At the r2SCAN meta-GGA level, HfRuAl₃ (Pm3̄m, #221) shows a colour CIELAB (L*) of 76, a colour CIELAB (a*) of 2, a colour CIELAB (b*) of 3 and a colour CIELAB (C*) of 4.
At the HSE06 hybrid DFT level, the Te_As–Cu_Ga complex in zinc-blende gallium monoarsenide (F4̄3m, #216) shows a binding energy (positive if they attract) (Cu_Ga(-1) + Te_As(+1) → Cu_Ga–Te_As(0)) of 0.63 eV and a binding energy (positive if they attract) (Cu_Ga(-2) + Te_As(+1) → Cu_Ga–Te_As(-1)) of 0.89 eV.
According to rev-vdW-DF2, TiMo₂TaS₈ (P6̄m2, #187) (-0.8% [11̄00] uniaxial strain) has a volume of 18.4 Å³ per atom.
At the r2SCAN meta-GGA level, the (10-14) surface of NbMo6 (R-3m) shows a surface energy of 3.19 J/m².
At the r2SCAN+rVV10 level, FeSe (P2/c) shows a layer thickness between outermost nuclei of 3.48 Å, a layer strain when freed of 0.0 %, a layer spacing in the crystal of 6.58 Å and a shortest contact between layers of 3.75 Å.
According to DFT (PBEsol), MgPb₂Se₃ (P3̄m1, #164) ((0001) in-plane biaxial strain of -2.4%) has a lowest optical phonon at the zone centre (negative if imaginary) of 50.96 cm⁻¹.
According to HSE06 hybrid DFT, RbRhIO₆ (P312, #149) has a theoretical least direct gap of 1.89 eV.
According to r2SCAN meta-GGA, La₂MgZrO₆ (P2₁/c, #14) has an elastic constant (C11) of 272 GPa, an elastic constant (C12) of 103 GPa, an elastic constant (C13) of 106 GPa, an elastic constant (C22) of 225 GPa, an elastic constant (C23) of 98.2 GPa and an elastic constant (C33) of 231 GPa.
At the r2SCAN with HSE06 band edges level, the point defect Mg_Al in GaAlO₃ (R32, #155) shows an emission width at 300 K (electron capture at charge 0) of 0.70 eV.
According to PBE0, Al on Hf's site next to Ta on Hf's site in HfO2 (Pca21) (remark: some electrons of Al_Hf–Ta_Hf(-5) may be the host's own; Al_Hf–Ta_Hf(-5) may not be converged; some electrons of Al_Hf–Ta_Hf(-6) may be the host's own; Al_Hf–Ta_Hf(-6) may not be converged) has a transition level above valence band (-5/-6) of 6.12 eV.
At the r2SCAN+SOC level, holes in carborundum (P3m1, #156) shows a Seebeck coefficient at 300 K (doping 1e+18 per cm³) of 596 μV/K, a Seebeck coefficient at 300 K (doping 1e+19 per cm³) of 398 μV/K, a Seebeck coefficient at 300 K (doping 1e+20 per cm³) of 208 μV/K and a Seebeck coefficient at 300 K (doping 1e+21 per cm³) of 66 μV/K.
At the Boltzmann equation in PET-MAD, on a structure that the potential relaxed and DFT didn't level, Rb₂TlBiTe₃ (P2₁3, #198) (temperature: 300) shows a share of the lattice thermal conductivity that is tunnelling between modes at 300 K by the Boltzmann equation in a learned potential of 31.37 %, a share of the heat-carrying phonons' scattering that is by four-phonon collisions at 300 K by the Boltzmann equation in a learned potential of 10.3 %, a free path beyond which half of the heat is carried at 300 K by the Boltzmann equation in a learned potential of 9.1 nm, a lattice thermal conductivity along a at 300 K by the Boltzmann equation in a learned potential of 0.31 W/(m K), a lattice thermal conductivity along b at 300 K by the Boltzmann equation in a learned potential of 0.31 W/(m K) and a lattice thermal conductivity along c at 300 K by the Boltzmann equation in a learned potential of 0.31 W/(m K).
At the r2SCAN+rVV10 with HSE06 band edges level, a tetragonal HfSiS(001)/tetragonal LaOCl(001) stack (remark: this method failed a lab check: a barrier's change between two metals on one substrate) shows an electron barrier of 2.46 eV and a hole barrier of 3.14 eV.
At the r2SCAN meta-GGA level, Cu₂In₃Ga₉ (Immm, #71) shows a width of hyperbolic range of 0.00 eV and a mean interband ε2 from 800 to 2500 nm of 103.
At the r2SCAN+rVV10 level, KZnRuCl₆ (P312, #149) shows a nearest neighbours (Ru–Cl) of 2.37 Å, a nearest neighbours (Zn–Cl) of 2.45 Å and a nearest neighbours (K–Cl) of 3.07 Å.
According to BEEF-vdW, Nb₄Ag (Fmmm, #69) has a density of states within about 0.2 eV of the Fermi level of 0.900 states/eV per atom.
According to r2SCAN meta-GGA, CeRuIn (C2/m, #12) has an electrons per atom (filled shells, In 5s) of 1.1, a band centre from the Fermi level (filled shells, In 5s) of -5.96 eV, an electrons per atom (filled shells, In 5p) of 2.0 and a band centre from the Fermi level (filled shells, In 5p) of -2.29 eV.
According to r2SCAN meta-GGA, Ti₅WC₆ (C2/m, #12) (remark: metallic, and in good metals electrons carry most of the heat) has a bulk over shear modulus of 1.33, a longitudinal sound speed of 9.19 km/s, a transverse sound speed of 5.63 km/s, a mean sound speed of 6.22 km/s, a Debye temperature of 856 K and a minimum lattice thermal conductivity of 2.4 W/(m K).
At the r2SCAN meta-GGA level, ZrPt₃Si₂ (C2/m, #12) shows a resistivity times mean free path along worst axis of 71.8 ×10⁻¹⁶ Ω m².
At the r2SCAN meta-GGA level, La₂PtCu₃ (Pmm2, #25) shows a states at Fermi level with spin-orbit coupling of 0.71 per eV per atom and a cohesive energy with spin-orbit coupling of 4.59 eV/atom.
At the r2SCAN meta-GGA level, TiGe (Pnma) shows a resistivity at 300 K of 30.0 μΩ cm. Measurements on it find a resistivity of 152.2 μΩ cm (298 K).
According to r2SCAN meta-GGA, the point defect V_Lu× in Lu₂Cu₂O₅ (Pna2₁, #33) (4a position, fractional coordinates 0.21, 0.22, 0.33, lutetium-rich environment) has a defect formation energy of 11.13 eV.
According to r2SCAN meta-GGA, AgCuIn (P6̄m2, #187) (under 9 GPa) has a theoretical band gap of 0.00 eV.
According to r2SCAN meta-GGA, CaPt₄Au₈ (I4/mmm, #139) has a states at Fermi level with spin-orbit coupling of 0.49 per eV per atom.